{"compound": "MnFe2Ge3 (manganese iron germanide)", "space_group": "Cmmm", "system": "(001)-oriented surface", "method": "BEEF-vdW, on RPBE's structures", "adsorption energy of COOH by BEEF-vdW [eV]": -0.79, "adsorption energy of COOH less that of HCOO by BEEF-vdW [eV]": 0.62, "adsorption energy of HCOO by BEEF-vdW [eV]": -1.41}